Computed values

Li2SnN2 in P-3m1 was studied in DFT-r2SCAN, where its net magnetic moment μ equals 0.00 μB per atom.
Ba2Sr6MnTi7O24 in Cmm2 was studied in r²SCAN+U shifted to the HSE06 gap, where its long-wavelength refractive index equals 2.25, its high-frequency dielectric constant equals 5.04, its refractive index at 589 nm equals 2.34, its optical birefringence (λ → ∞) equals 0.003, its birefringence value (Δn) at λ = 589 nm equals 0.005 and its Abbe number (νd) equals 17.
Within r²SCAN+rVV10 and r²SCAN, ordered Cd0.5Zn0.5Te in I-42d is found to have a highest thickness-shear piezoelectric coupling K² of 0.1 %, a highest e31,f under substrate clamping of 0.04 C m⁻² and a maximum thin-film energy harvesting figure of merit of 0 GPa.
Within DFT-HSE06, Bi6IrO12 in R-3 is found to have a calculated minimum vertical gap between the valence and conduction bands of 1.57 eV.
Within DFT-HSE06, W17O47 in P2/m is found to have a highest W on-site moment magnitude within atom-centered spheres of 0.40 Bohr magnetons.
Na2MgMn2O6 in R-3 was studied in r²SCAN with spin–orbit coupling, where its MAE density equals 0.10 MJ/m³, its E_MCA equals 0.037 meV per magnetic atom and its μ₀M_spin equals 0.58 T.
Within DFT-r2SCAN, Sc3MgAg2 in P4/mmm is found to have a bulk resistivity times mean free path along the axis where the product is largest of 13.7 ×10⁻¹⁶ Ω m².
Within DFT-r2SCAN, AgMgScF6 in P-31c is found to have a stiffness matrix element C11 of 111 GPa, a stiffness matrix element C12 of 66.7 GPa, a stiffness matrix element C13 of 36.2 GPa, a stiffness matrix element C33 of 44.0 GPa, a stiffness matrix element C44 of 13.4 GPa and a stiffness matrix element C15 of 5.2 GPa.
Within r²SCAN+U shifted to the HSE06 gap, Rb2AgCoO4 in Amm2 is found to have a photon energy at which the direct absorption coefficient reaches 1 μm⁻¹ of 2.85 eV, a calculated excess of the optical onset over the energy gap of 0.07 eV, a photon energy at which the direct absorption coefficient reaches 10 μm⁻¹ of 3.71 eV, an α at 589 nm (direct transitions only) of 0.00 per μm and a maximum theoretical PV efficiency for a 0.5-micrometer-thick absorber (direct absorption only) of 6.0 %.
Within DFT (LDA), In_Si in Sc3SiC in Pm-3m (12.5% In substitution) is found to have a D(E) averaged from about 0.4 eV below to about 0.4 eV above EF of 0.380 states/eV per atom.
Within DFT-HSE06, Ca on Y's site next to Si on Y's site in cubic Y2O3 in Ia-3 (remark: shallow levels aren't counted) is found to have a minimum stable defect charge q of -2 e.
neodymium diselenide (NdSe2) in P2_1/c was studied in r²SCAN and r²SCAN+rVV10, where its maximum polar-mode LO frequency ωLO equals 204 cm⁻¹.
Holes in the valence band of gallium sesquisulfide (Ga2S3) in Cm was studied in r²SCAN with spin–orbit coupling, where its thermoelectric power at 900 K and a carrier density of 1e+18 cm⁻³ equals 734 μV K⁻¹, its thermoelectric power at 900 K and a carrier density of 1e+19 cm⁻³ equals 535 μV K⁻¹, its thermoelectric power at 900 K and a carrier density of 1e+20 cm⁻³ equals 337 μV K⁻¹ and its thermoelectric power at 900 K and a carrier density of 1e+21 cm⁻³ equals 143 μV K⁻¹.
ScHfPt4Ga2 in P-6m2 was studied in DFT-r2SCAN, where its shear modulus G equals 61.1 GPa, its Young's modulus of elasticity equals 165 GPa, its ν equals 0.35, its density ρ equals 13.9 g/cm3, its bulk modulus (K) equals 180 GPa and its Ranganathan–Ostoja-Starzewski anisotropy index equals 0.16.
Within r²SCAN+rVV10, tetragonal Ga2AsP(001) [zincblende (100)] with a monoclinic InGa3N4(010) [wurtzite (11-20)] overlayer is found to have a d_min (film–substrate) of 1.90 angstrom.
CaAuTl in Cmcm was studied in DFT-r2SCAN, where its enthalpy of formation equals -0.61 eV atom⁻¹.
Within PBEsol with spin–orbit coupling, Pd5Au2In in I4/mmm is found to have an electron-phonon resistivity at 300 K of 10.0 μΩ-cm.
Within r²SCAN+rVV10, La8PTe4S3 in R-3m is found to have a shear modulus G of 38.0 GPa, a Young's modulus of elasticity of 96.5 GPa, a ν of 0.27, a density ρ of 6.13 g/cm3, a bulk modulus (K) of 70.0 GPa and a Ranganathan–Ostoja-Starzewski anisotropy index of 1.8.
Ta4ZnSi in P4/mcc was studied in DFT-r2SCAN, where its Ta-5d N(EF) per eV per Ta atom equals 0.70, its Zn-3d N(EF) per eV per Zn atom equals 0.023 and its Si-3p N(EF) per eV per Si atom equals 0.089.
dirubidium manganese tetrachloride (Rb2MnCl4) in I4/mmm was studied in r²SCAN+U+rVV10, where its specific heat at constant volume at 298 K equals 0.458 J g⁻¹ K⁻¹.
Cd2TeSe in P-4m2 was studied in OFR2, where its mixing energy relative to CdTe and CdSe in the F-43m structure equals 13.14 meV atom⁻¹.
Ti5Ag3Ga2 in P3m1 was studied in DFT-PBEsol, where its enthalpy of formation equals -0.07 eV atom⁻¹.
Cu3O2F2 in P2_1/c was studied in DFT-PBEsol (remark: doubtful: two programs disagree under PBEsol), where its net magnetic moment μ equals 0.13 μB per atom.
Ba3Cu2Fe2O5Se2 in I4/mmm was studied in DFT-r2SCAN, where its shear modulus G equals 46.6 GPa, its Young's modulus of elasticity equals 120 GPa, its ν equals 0.28, its density ρ equals 6.40 g/cm3, its bulk modulus (K) equals 90.2 GPa and its Ranganathan–Ostoja-Starzewski anisotropy index equals 0.42.
Y3Au2In3 in P-62m was studied in DFT-r2SCAN, where its CIELAB lightness L* equals 77, its colour parameter a* equals 9, its CIELAB b* (+ yellow, − blue) equals 4 and its CIELAB chroma C* equals 10.
BaYB12 in P4/mmm was studied in DFT-r2SCAN, where its wavelength at the reflectance minimum equals 750 nm and its R at the reflectance dip equals 7 %.
Within DFT-r2SCAN, Y2ScPd in P4/mmm is found to have a Curie temperature TC of 393 K, a mean-field estimate of the ordering temperature of 654 K, a Weiss temperature of 654 K and an energy span of the magnon dispersion of 373 meV.
Y3RuN in Cmcm was studied in DFT-r2SCAN, where its stiffness matrix element C44 equals 18.2 GPa, its stiffness matrix element C55 equals 52.5 GPa and its stiffness matrix element C66 equals 43.0 GPa.
Within r²SCAN+rVV10, Ba2MgBiSb in Cmc2_1 is found to have an electron m* (∥ a) of 0.18 m₀, an electron effective mass along c of 0.67 m₀ and an electron effective mass along [010] of 0.91 m₀.
Within MS2, Be3Al2Si6O18 in P6/mcc is found to have a unit-cell edge length a of 9.209 angstrom and a unit-cell parameter c of 9.204 angstrom. As measured, Be3Al2Si6O18 (P6/mcc) has a = 9.21, c = 9.2 Å (beryl).
Ca2AuZn3 in Cm was studied in r²SCAN+SOC, where its enthalpy of formation equals -0.48 eV atom⁻¹.
SmBiO2Br2 in P4mm was studied in r²SCAN+rVV10, where its basal-plane hole effective mass equals 1.2 m₀ and its c-axis hole mass mh,c equals 7.9 m₀.